Simulation summary

RhV₃O₉ in C2/c was studied in r²SCAN, where its Pugh's ductility index (B/G) equals 1.63, its longitudinal sound velocity v_L equals 4.94 km s⁻¹, its shear wave velocity equals 2.87 km s⁻¹, its mean sound speed equals 3.19 km s⁻¹, its Debye temperature (Θ_D) equals 384 K and its κ_L,min equals 0.97 W/m·K. Rb₃(B₁₂H₁₂)Cl in R3̄m was studied in r²SCAN, where its Pugh's ductility index (B/G) equals 1.52, its longitudinal sound velocity v_L equals 3.91 km s⁻¹, its shear wave velocity equals 2.32 km s⁻¹, its mean sound speed equals 2.56 km s⁻¹, its Debye temperature (Θ_D) equals 335 K and its κ_L,min equals 0.91 W/m·K. Sc3ZrP4 in Cmmm was studied in r²SCAN (remark: metallic, and in good metals electrons carry most of the heat), where its Pugh's ductility index (B/G) equals 1.44, its longitudinal sound velocity v_L equals 7.46 km s⁻¹, its shear wave velocity equals 4.48 km s⁻¹, its mean sound speed equals 4.95 km s⁻¹, its Debye temperature (Θ_D) equals 556 K and its κ_L,min equals 1.3 W/m·K. NaAlMo2O8 in C2/c was studied in r²SCAN, where its Pugh's ductility index (B/G) equals 1.88, its longitudinal sound velocity v_L equals 4.56 km s⁻¹, its shear wave velocity equals 2.54 km s⁻¹, its mean sound speed equals 2.83 km s⁻¹, its Debye temperature (Θ_D) equals 350 K and its κ_L,min equals 0.92 W/m·K.